{"formula": "Fe2Se3", "sg": "C2/m, no. 12", "xc": "r²SCAN", "volume of the unit cell (20 atoms) [Å³]": 519.8}
{"formula": "Mg3In2", "sg": "R-3m", "xc": "r²SCAN", "volume of the unit cell (hexagonal axes, 15 atoms) [Å³]": 348.9}
{"formula": "BaTiNb2O8", "sg": "P-3m1, no. 164", "xc": "r²SCAN", "volume of the unit cell (Z = 1) [Å³]": 203.7}
{"formula": "CaCu2C2", "sg": "Fddd, no. 70", "xc": "HSE", "volume of the unit cell (40 atoms) [Å³]": 499.7}
{"formula": "Li4Ba2SrBi4", "sg": "Immm, no. 71", "xc": "r2SCAN+rVV10", "volume of the unit cell (22 atoms) [Å³]": 635.1, "volume per atom [Å³]": 28.87}
{"formula": "ScB3N4", "sg": "P-6m2, no. 187", "xc": "PBE+D3(BJ)", "volume of the unit cell (8 atoms) [Å³]": 87.39, "volume per atom [Å³]": 10.92}
{"formula": "ordered Hf1.5Ti1.5N2O3", "sg": "Cm, no. 8", "xc": "r²SCAN", "volume of the unit cell (32 atoms) [Å³]": 404.7, "volume per atom [Å³]": 12.65}
{"formula": "Li6PO5Cl", "sg": "F-43m, no. 216", "xc": "SevenNet-0+D3(BJ) (machine-learned potential)", "volume of the unit cell [Å³]": 551.9, "number of atoms in the cell": 52}
{"formula": "PtGa4", "sg": "Im-3m, no. 229", "xc": "r²SCAN", "volume of the unit cell (Z = 2) [Å³]": 195.6, "volume per atom [Å³]": 19.56}
{"formula": "In2AsP", "sg": "P-4m2, no. 115", "xc": "GFN1-xTB (tight binding)", "volume of the unit cell [Å³]": 109.0, "number of formula units Z": 1}
{"formula": "epsilon-HfH2", "sg": "I4/mmm", "xc": "LDA", "volume of the unit cell [Å³]": 49.89, "number of formula units Z": 2}
{"formula": "SrAgP", "sg": "P6_3/mmc, no. 194", "xc": "r²SCAN", "volume of the unit cell [Å³]": 140.0, "number of atoms in the cell": 6}